{"formula": "cubic ordered CdSe0.875S0.125", "sg": "F-43m", "xc": "r²SCAN", "unit cell volume [Å³]": 1818, "number of atoms in the cell": 64, "volume per atom [Å³]": 28.40}
{"formula": "orthorhombic C2H3N3O5SZn2", "sg": "Pnma", "xc": "r2SCAN+rVV10", "unit cell volume (64 atoms) [Å³]": 673.9}
{"formula": "GeSi7", "sg": "Pmm2", "xc": "PET-OMAD-S (machine-learned potential)", "unit-cell volume [Å³]": 162.5, "number of atoms in the cell": 8}
{"formula": "rhombohedral GaTlSSe", "sg": "R3m", "xc": "PBE+D3(BJ)", "conventional cell volume (hexagonal axes, 12 atoms) [Å³]": 305.3, "volume per atom [Å³]": 25.44}
{"formula": "orthorhombic CaNa2Cl4", "sg": "Imma", "xc": "r²SCAN", "unit cell volume (Z = 4) [Å³]": 764.4}
{"formula": "InNb2C MAX phase", "xc": "PBE", "unit-cell volume [Å³]": 127.2, "number of formula units Z": 2}
{"formula": "tetragonal Al3P2Sb", "sg": "P-4m2", "xc": "r2SCAN0", "unit cell volume [Å³]": 275.4, "number of atoms in the cell": 12}
{"formula": "tetragonal CuTc4Ti5", "sg": "P4/mmm", "xc": "r²SCAN", "unit cell volume [Å³]": 147.2, "number of formula units Z": 1}
{"formula": "tetragonal CoLi2Ba2O2Se2", "sg": "I4/mmm", "xc": "r²SCAN", "remark": "doubtful: the cell isn't fully relaxed", "volume of the conventional unit cell [Å³]": 345.2, "number of formula units Z": 2}
{"formula": "tetragonal CdMnSc2C", "sg": "P4/mmm", "xc": "GAM", "unit cell volume (5 atoms) [Å³]": 86.85}
{"formula": "hexagonal AlTi2N", "sg": "P6_3/mmc", "xc": "r2SCAN+rVV10", "unit cell volume [Å³]": 103.9, "number of atoms in the cell": 8}
{"formula": "monazite-type CePO4", "xc": "HSEsol", "conventional cell volume [Å³]": 294.2, "number of atoms in the cell": 24}